Calculated properties

orthorhombic BaPbO$_3$ was studied in DFT-r2SCAN, where its nearest neighbours (Pb–O) equals 2.17 Å and its nearest neighbours (Ba–O) equals 2.69 Å.